formula; space group; functional; result
Ta3Al2; No. 65; r²SCAN; "unit cell volume (60 atoms) 1015 Å³; volume per atom 16.91 Å³"
Sc3Au4Al7; No. 12; r²SCAN; "cell volume V 496.7 Å³; number of formula units Z 2"
Ce3Am2O10; No. 12; r²SCAN; volume of the unit cell (30 atoms) 398.1 Å³
YLuN2; P4/mmm; PET-MAD-S 1.6 (machine-learned potential); "cell volume V 55.93 Å³; number of formula units Z 1"
Ga2AlPAs2; No. 44; PBE; "unit-cell volume 272.3 Å³; number of formula units Z 2"
InCuO; No. 67; PBEsol; cell volume (12 atoms) 204.2 Å³
NbBe12; I4/mmm; r²SCAN; volume of the unit cell (26 atoms) 225.2 Å³
ScGaN2; No. 164; PET-OMAD-S (machine-learned potential); "unit cell volume 123.4 Å³; number of formula units Z 3"